First-principles data

Q: What does r2SCAN give for the 121Sb Mössbauer spectrum of Li4Fe5Sb3O16 in Cm?
A: The average isomer shift relative to InSb is 6.87 mm/s.

Q: What does r2SCAN+rVV10 give for the 121Sb nuclear gamma resonance (NGR) spectrum of triclinic Cs2Cu2Sb2Se5 in P-1?
A: The average isomer shift relative to InSb is -3.72 mm/s.